Calculated properties

C15 TaCr2 | r2SCAN | interband ε2 at 0.5 eV 52 | interband ε2 at 0.75 eV 28 | interband ε2 at 1 eV 22 | interband ε2 at 1.25 eV 29 | interband ε2 at 1.5 eV 33 | interband ε2 at 2 eV 48
MoMnIrGe [F-43m, no. 216] | r2SCAN (remark: doubtful) | c12 161.8 GPa | c44 112.6 GPa | max. atomic spin moment ms 3.264 μ_B | Voigt-Reuss-Hill Poisson ratio ν_VRH 0.303 | longitudinal acoustic velocity (polycrystalline average) 5.286 km/s | vt (polycrystal) 2.812 km/s
AcCrRuO6 [C2, no. 5] | r2SCAN+U | distance to the convex hull 33 meV atom⁻¹ | volumetric mass density 6.50 g/cc | SOC-corrected formation energy -2.280 eV per atom
LiLa7Ta7IO32 [P1, no. 1] | r2SCANh | atomic volume 13.5 Å3/atom
MnFeC(10-10) [P6_3mc, no. 186], spin polarisation off | PBEsol | γ_surf 3.38 J m⁻²
LaAuBi2 [I4/mmm, no. 139] | r2SCAN+rVV10 | single-crystal elastic constant C11 99.2 GPa | single-crystal elastic constant C12 47.8 GPa | single-crystal elastic constant C13 57.7 GPa | single-crystal elastic constant C33 76.9 GPa | single-crystal elastic constant C44 23.2 GPa | single-crystal elastic constant C66 38.4 GPa
LiTaO2(0001) [P6_3/mmc, no. 194] | r2SCAN+rVV10 | surface ionisation energy 1.87 eV
Rb3NpSn2Te6 [C2/m, no. 12] | r2SCAN+rVV10 | total magnetic moment per atom 0.00 μB/atom
Ti2PdCoZn2In2 [P-4m2, no. 115] | HSE06 | calculated VBM–CBM gap 0.00 eV
K2Zn(CN)4 [Fd-3m] | r2SCAN0 | calculated VBM–CBM gap 8.93 eV
Ag3AlF6 [C2/m] | r2SCAN | incompressibility 71 GPa
HfRh6In5 [Cmmm, no. 65] | r2SCAN | D(EF) with spin-orbit interaction 0.30 per eV per atom
Rb2UOS3 [Immm, no. 71] | r2SCAN+rVV10 | atomic volume 26.7 Å3/atom
Zn2Te3O7(TeO3) [Pnma, no. 62] | r2SCAN | per-atom electron population of the occupied Zn(3d) states 9.9 | mean energy of the filled zinc 3d states measured from the valence band edge -4.48 eV | per-atom electron population of the occupied Te(5s) states 1.4 | mean energy of the filled tellurium 5s states measured from the valence band edge -8.20 eV | per-atom electron population of the occupied Te(5p) states 1.9 | mean energy of the filled tellurium 5p states measured from the valence band edge -4.45 eV
YHI2 [P63/mmc] | rVV10 | lowest ω_opt(Γ) (< 0 if imaginary) 16.10 1/cm
BaSrRhH5 [Imm2, no. 44], +2.4% uniaxial strain parallel to [100] | HSE06 | average electron effective mass 0.64 mₑ
SrMo2O7 [P2_1/c, no. 14] | r2SCAN | atomic volume 15.8 Å3/atom
Rb2NaInCl6 [P2_1/c, no. 14] | r2SCAN+rVV10 | electric field gradient Vzz at Rb 1.80 ×10²¹ V/m² | ηQ(Rb) 0.52 | magnitude of the Rb quadrupole coupling constant 5.81 MHz | highest pure quadrupole resonance frequency of rubidium 3.04 MHz | electric field gradient Vzz at Na 0.073 ×10²¹ V/m² | ηQ(Na) 0.44
ScV2Ru3 [P4/mmm, no. 123] | r2SCAN | asymptotic Curie temperature 83 K
Fr6PoO6 [R-3, no. 148] | r2SCAN+rVV10 shifted to the HSE06 gap | calculated onset–gap separation (E_onset − E_gap) 0.47 eV | optical absorption edge at 10 μm⁻¹ (direct transitions only) 3.26 eV | direct optical absorption coefficient α at λ = 589 nm 0.00 per μm | ideal solar cell efficiency η (thickness L = 0.5 μm, direct absorption) 5.7 %
Pr2MoB2O9 [P-1], Zr on Pr's site, site 2i at 0.34 0.29 0.95 | r2SCAN with HSE06 band edges (remark: further charges may be stable; 4f levels left out) | (+1/0) defect level above the top of the valence band 3.32 eV | (+1/0) defect level below the bottom of the conduction band 1.42 eV
ordered Hg0.25Cd0.75S [Pmn2_1, no. 31] | phonons at Γ and the response to a field (r2SCAN) | low-frequency dielectric constant used as input to AMSET 11.0 | effective polar-mode energy Epo 29 meV
Co5ZnGe3 [P6_3/mcm, no. 193] | r2SCAN | spontaneous magnetization 0.50 T | spin polarization P at the Fermi energy -39 %
MnFe2Zn [P4/mmm] | r2SCAN | electric field gradient Vzz at Mn -3.88 ×10²¹ V/m² | ηQ(Mn) 0.00 | magnitude of the Mn quadrupole coupling constant 31.0 MHz | highest pure quadrupole resonance frequency of manganese 9.29 MHz | electric field gradient Vzz at Fe 1.03 ×10²¹ V/m² | ηQ(Fe) 0.00